First-principles data

compound & symmetry & method & volume of the conventional unit cell (Z = 2) [Å³] \\
\hline
rutile germanium dioxide & P42/mnm, no. 136 & DFT (PBE) & 58.52 \\